Within r²SCAN+rVV10, CsCuIrBr6 (C2) is found to have an effective density of valence states at 300 K of 6.3e+20 per cm³, a distance to the next valence band of its spin of 0.09 eV and a distance to the valence top of the other spin of 0.12 eV. triclinic MnFe3Cr2(PO4)6 (P1, triclinic) was studied in r²SCAN+U, where its effective density of valence states at 300 K equals 4.2e+20 per cm³, its distance to the next valence band of its spin equals 0.69 eV and its distance to the valence top of the other spin equals 0.73 eV. trigonal MgNi(OH)2Cl2 (P3m1, trigonal) was studied in r²SCAN+U+rVV10, where its effective density of valence states at 300 K equals 1.5e+20 per cm³, its distance to the next valence band of its spin equals 0.00 eV and its distance to the valence top of the other spin equals 0.13 eV. triclinic C10H10MnN8O6 (P-1, triclinic) was studied in r²SCAN+rVV10, where its effective density of valence states at 300 K equals 9.4e+20 per cm³, its distance to the next valence band of its spin equals 0.13 eV and its distance to the valence top of the other spin equals 1.24 eV. trigonal CeH2Cl (P-3m1, trigonal) was studied in r²SCAN+rVV10, where its effective density of valence states at 300 K equals 9.6e+20 per cm³, its distance to the next valence band of its spin equals 0.00 eV and its distance to the valence top of the other spin equals 1.41 eV. Within r2SCAN meta-GGA, Rb3BiPu2O9 (P3m1) is found to have an effective density of valence states at 300 K of 8.5e+20 per cm³, a distance to the next valence band of its spin of 0.00 eV and a distance to the valence top of the other spin of 0.38 eV.